crystal  space group  method  ρ_calc [g cm⁻³]  decomposition energy (negative if stable) [meV atom⁻¹]  cohesive energy Ec [eV atom⁻¹]
LiAlSnSe4  I-4  r2SCAN+rVV10  4.27  29  3.68